Calculations on zinc-blende BeS in F-43m with evGW0 yield a theoretical energy gap of 4.92 eV. In the lab, it shows a band gap of 5.5 eV.
With r2SCAN meta-GGA, we obtain for CsCl-type YTl in Pm-3m an electron–phonon coupling constant λ of 0.34, a Σλ_ν/λ for the three lowest phonon branches (ν = 1–3) of 65 %, a Tc of 0.00 K, an anisotropic Tc of 0.28 K, an electronic heat capacity coefficient renormalised by electron-phonon coupling of 4.2 mJ/(K² mol of formula units) and a N(EF) for both spins of 0.67 per eV per atom.
With r2SCAN meta-GGA, we obtain for orthorhombic Cs2F6Th in Immm a Cs 5p orbital occupancy per atom of 5.9, a Cs 5p-band center vs. VBM (occupied states) of -4.26 eV, a Th 6d orbital occupancy per atom of 1.1, a Th 6d-band center vs. VBM (occupied states) of -1.95 eV, a Th 5f orbital occupancy per atom of 0.6 and a Th 5f-band center vs. VBM (occupied states) of -0.94 eV.
Calculations on rhombohedral Mg4MnN8Ta3 in R-3m with r2SCAN meta-GGA yield a bare plasma frequency ωpl of 3.48 eV, a square root of the mean-square Fermi velocity of 3.99 ×10⁵ m/s, a ρ0λ product of 17.9 ×10⁻¹⁶ Ω m², an ωp,min of 2.60 eV, a largest principal plasma frequency of 3.85 eV and an electrical resistivity times electron mean free path (ρ·λ) for transport along the best axis of 14.9 ×10⁻¹⁶ Ω m².
With r2SCAN meta-GGA, we obtain for a LiO6ScSi2 clinopyroxene(110) slab in C2/c (O termination above Sc) a surface energy of 0.95 J/m².
Calculations on chalcopyrite GaInSb2 with r2SCAN+rVV10 yield a dE_g/dP of 135 meV/GPa, a theoretical change in band gap per unit volumetric strain of -6.86 eV, a theoretical volume deformation potential of the minimum direct band gap of -6.86 eV and a B of 50.7 GPa. In experiments on Ga0.5In0.5Sb (alloy, F-43m), the pressure slope of the gap is 160 meV/GPa.
Calculations on Rb2PbUTe4 in P2/m with r2SCAN+rVV10 shifted to the HSE06 gap yield a theoretical onset energy in excess of the band gap Eg of 0.38 eV, a direct absorption edge (α = 10 μm⁻¹) of 2.31 eV, a direct optical absorption coefficient α at λ = 589 nm of 1.7 per μm and an ideal solar cell efficiency η (thickness L = 0.5 μm, direct absorption) of 18.8 %.
With r2SCAN meta-GGA, we obtain for trigonal C8Hf11Zr4 in P3m1 an enthalpy of formation of -0.77 eV/atom.